Computed values

At the r²SCAN+rVV10 level, Zn3In2Te6 (space group C2) shows a conventional cell volume (Z = 2) of 694.1 Å³.
According to DFT (PBEsol), Rb2K2Sr3CaAs4 (space group Fmm2) has a conventional cell volume of 1768 Å³ and a number of formula units Z of 4.
According to r2SCAN meta-GGA, W2Co3Si (space group P63/mmc) has a conventional cell volume (12 atoms) of 141.8 Å³ and a volume per atom of 11.82 Å³.
According to r2SCAN meta-GGA, matlockite-type GdOCl has a conventional cell volume of 104.7 Å³ and a number of formula units Z of 2.
At the r²SCAN+rVV10 level, Al2MoTe4 (space group Cmcm) shows a conventional cell volume of 2829 Å³ and a number of atoms in the cell of 84.
According to MACE-MPA-0 (machine-learned potential), fluorite-type SnO2 (space group Fm-3m) has a conventional cell volume of 132.4 Å³ and a number of atoms in the cell of 12.
At the r2SCAN meta-GGA level, Sc4Ni3Al16 (space group P4/mmm) shows a conventional cell volume (23 atoms) of 374.0 Å³ and a volume per atom of 16.26 Å³.
At the r2SCAN meta-GGA level, Sr3Y2Sb4 (space group P-3m1) shows a conventional cell volume (Z = 1) of 344.3 Å³ and a volume per atom of 38.26 Å³.
At the PBE+U level, Eu5CuPb3 (space group P6_3/mcm) shows a conventional cell volume of 616.3 Å³ and a number of formula units Z of 2.
At the HSE06 hybrid DFT level, ordered ZnS0.5Se0.25Te0.25 (space group C2) shows a conventional cell volume (16 atoms) of 364.5 Å³.
According to r2SCAN meta-GGA, K3Fe2Sc(SeO3)6 (space group P-31m) has a conventional cell volume (30 atoms) of 551.1 Å³.
According to DFT (PBEsol), InAlN2 (space group Pna2_1) has a conventional cell volume of 203.5 Å³, a number of formula units Z of 4 and a volume per atom of 12.72 Å³.
At the N12 level, MgHg5SSe5 (space group Cm) shows a conventional cell volume of 639.1 Å³, a number of atoms in the cell of 24 and a volume per atom of 26.63 Å³.
According to r2SCAN meta-GGA, PdTe2 (space group Pa-3) has a conventional cell volume of 296.3 Å³ and a number of atoms in the cell of 12.
According to DFT (PBEsol), Mg2STe (space group I-42d) has a conventional cell volume of 438.4 Å³, a number of atoms in the cell of 16 and a volume per atom of 27.40 Å³.
According to r2SCAN meta-GGA, B4CO4 (space group I-4) has a conventional cell volume (18 atoms) of 120.3 Å³.
At the DFT-LDA level, ordered InP0.25As0.5Sb0.25 (space group R3m) shows a conventional cell volume (hexagonal axes) of 678.9 Å³, a number of atoms in the cell of 24 and a volume per atom of 28.29 Å³.
At the DFT-LDA level, MgGa2GeN4 (space group Amm2) shows a conventional cell volume of 181.6 Å³ and a number of atoms in the cell of 16.
According to r2SCAN meta-GGA, La2Pt4InAl3 (space group P-4m2) has a conventional cell volume (10 atoms) of 203.0 Å³ and a volume per atom of 20.30 Å³.
At the r2SCAN meta-GGA level, Mg2NiPdO6 (space group R3) shows a conventional cell volume (hexagonal axes) of 296.4 Å³, a number of formula units Z of 3 and a volume per atom of 9.882 Å³.
At the r²SCAN+rVV10 level, K2SnSbH (space group P21/m) shows a conventional cell volume of 312.1 Å³, a number of atoms in the cell of 10 and a volume per atom of 31.21 Å³.
According to optPBE-vdW, B3N (space group Cmmm) has a conventional cell volume of 244.6 Å³ and a number of formula units Z of 4.
At the r2SCAN meta-GGA level, YRh3In2 (space group P-3m1) shows a conventional cell volume of 209.5 Å³, a number of atoms in the cell of 12 and a volume per atom of 17.46 Å³.
According to r2SCAN meta-GGA, YMg3Zn4 (space group P4/mmm) has a conventional cell volume of 149.2 Å³ and a number of formula units Z of 1.